Simulation summary

amorphous Ge0.21Si0.13Sb0.24Te0.42
functional: HSE06
remark: a learned potential made the glass
calculated Eg excluding tail states: 1.369 eV

amorphous Ga0.07Ge0.34Si0.19S0.4
functional: HSE06
remark: a learned potential made the glass
calculated Eg excluding tail states: 1.86 eV

amorphous Ge0.36Sb0.18Te0.207Se0.253
functional: HSE06
remark: a learned potential made the glass
calculated Eg excluding tail states: 1.421 eV

amorphous Si0.19As0.22S0.59
functional: HSE06
remark: a learned potential made the glass
calculated Eg excluding tail states: 3.219 eV

amorphous Ge0.39Se0.525S0.085
functional: HSE06
remark: a learned potential made the glass
calculated Eg excluding tail states: 2.09 eV